Simulation summary

compound & symmetry & functional & remark & result \\
\hline
monoclinic Ge₂Te₅ & C2/m, monoclinic & WC & doubtful: it relaxed to a cell whose proportions differ from the given one's by over 8% & volume of the conventional unit cell (Z = 2) 416.3 Å³ \\
tetragonal Be₂SSe & P4̄m2, tetragonal & PET-MAD-S 1.6 (machine-learned potential) & - & unit cell volume 63.08 Å³; number of formula units Z 1 \\
rhombohedral SnCd₃S₂Se₂ & R3m, rhombohedral & r2SCAN & - & volume of the unit cell (hexagonal axes, Z = 3) 543.2 Å³; volume per atom 22.63 Å³ \\
tetragonal Sc₃Mn₂Zn & P4/mmm, tetragonal & PBEsol & - & conventional cell volume 99.51 Å³; number of formula units Z 1 \\
tetragonal Cs₄SnPbCl₁₂ & P4/mmm, tetragonal & PBE & - & conventional cell volume 626.8 Å³; number of formula units Z 1 \\
CaPdSn2 & Pnma & PBEsol & - & unit-cell volume (Z = 4) 364.4 Å³; volume per atom 22.77 Å³ \\
cubic Bi₂Ir & Fm3̄m, cubic & optB88-vdW & - & volume of the unit cell (Z = 4) 313.7 Å³ \\
LaScO3 & R-3c & SevenNet-0 (machine-learned potential) & - & unit cell volume (hexagonal axes, Z = 6) 407.2 Å³ \\
tetragonal LiBiSe₂ & I4₁/amd, tetragonal & r2SCAN+rVV10 & - & cell volume 385.0 Å³; number of formula units Z 4 \\
tetragonal ZrNbCN & P4/mmm, tetragonal & SCAN+rVV10 & - & unit cell volume (4 atoms) 46.42 Å³ \\
rhombohedral ScLaBiTiO₆ & R3, rhombohedral & CHGNet 0.3.0 (machine-learned potential) & - & volume of the unit cell (hexagonal axes, Z = 3) 404.3 Å³ \\
cubic AgSe & F4̄3m, cubic & r2SCAN & - & volume of the unit cell 206.2 Å³; number of atoms in the cell 8 \\
rhombohedral ordered Sn₀.₁Si₀.₉ & R3m, rhombohedral & PET-MAD-S 1.6 (machine-learned potential) & - & unit cell volume (hexagonal axes, 30 atoms) 643.8 Å³ \\
trigonal ordered Ge₀.₂₅Si₀.₇₅C & P3m1, trigonal & GFN1-xTB (tight binding) & - & unit cell volume (8 atoms) 93.76 Å³ \\
triclinic Na₂V₅O₁₀ & P1, triclinic & r2SCAN+U & - & unit-cell volume 209.9 Å³; number of formula units Z 1 \\
rhombohedral ordered Cd₀.₈Zn₀.₂S & R3m, rhombohedral & PET-MAD-S 1.6 (machine-learned potential) & - & unit cell volume (hexagonal axes) 725.1 Å³; number of atoms in the cell 30; volume per atom 24.17 Å³ \\
orthorhombic Zn₃SbTe₂ & Cmc2₁, orthorhombic & r2SCAN+rVV10 & - & unit-cell volume 667.4 Å³; number of formula units Z 4 \\
trigonal NaLiNb₂Se₄ & P3̄m1, trigonal & PET-OMat-S (machine-learned potential) & - & unit-cell volume (8 atoms) 157.9 Å³; volume per atom 19.73 Å³ \\
trigonal YCuTe₂ & P3m1, trigonal & r2SCAN & - & unit cell volume 112.8 Å³; number of atoms in the cell 4 \\
rhombohedral Ba₂CoGa & R3m, rhombohedral & r2SCAN+rVV10 & - & unit-cell volume (hexagonal axes, 12 atoms) 414.2 Å³ \\
Pb2ZnO3 & Immm & PBE & - & cell volume V (Z = 2) 192.7 Å³ \\
monoclinic RbKSi₆As₆ & Pm, monoclinic & r2SCAN+rVV10 & - & unit-cell volume 359.5 Å³; number of atoms in the cell 14 \\
rhombohedral Ca₂RhZn₃ & R3̄m, rhombohedral & PBEsol & - & unit cell volume (hexagonal axes, Z = 3) 326.2 Å³ \\
Mg3Y4Ru2 & P2/m & PBEsol & - & cell volume V 218.5 Å³; number of formula units Z 1; volume per atom 24.27 Å³ \\